First-principles data

We ran MACE-MPA-0+D3(BJ) (machine-learned potential) on In2SeS (Pmn21) and found that its volume of the conventional unit cell (8 atoms) is 197.3 Å³.
When δ-Ni2Al3 is calculated with DFT (r2SCAN), the unit cell volume (5 atoms) is 67.60 Å³.
When PbB2Se4 (I422) is calculated with DFT (r2SCAN), the volume of the unit cell (Z = 2) is 312.9 Å³.
When Na6HgTe3 (P4/nmm) is calculated with r2SCAN+rVV10, the unit cell volume is 594.4 Å³ and the number of formula units Z is 2.